Ba3SrO4 (Cmmm), interstitial Sr, in the growth that favours it most by r2SCAN with HSE06 band edges (remark: further charges may be stable) => defect formation energy ΔHD,q (q = 0, EF = EV) 4.51 eV
wurtz-kesterite Li2ZnSnSe4, antisite Li on the Zn sublattice, growth conditions giving the lowest defect formation energy by r2SCAN with HSE06 band edges => defect formation energy ΔHD,q (q = +1, EF = EV) 0.52 eV, defect formation energy ΔHD,q (q = 0, EF = EV) 0.84 eV, defect formation energy ΔHD,q (q = -1, EF = EV) 1.38 eV
hafnium trisulfide (P21/m), H interstitial, growth conditions giving the lowest defect formation energy by r2SCAN+rVV10 with HSE06 band edges => defect formation energy ΔHD,q (q = +1, EF = EV) 0.36 eV, defect formation energy ΔHD,q (q = 0, EF = EV) 1.90 eV, defect formation energy ΔHD,q (q = -1, EF = EV) 2.43 eV
Ag2HgSiSe2S2 (Fmm2), S vacancy, growth conditions giving the lowest defect formation energy by r2SCAN with HSE06 band edges (remark: further charges may be stable) => defect formation energy ΔHD,q (q = +2, EF = EV) 0.69 eV, defect formation energy ΔHD,q (q = +1, EF = EV) 1.64 eV, defect formation energy ΔHD,q (q = 0, EF = EV) 1.52 eV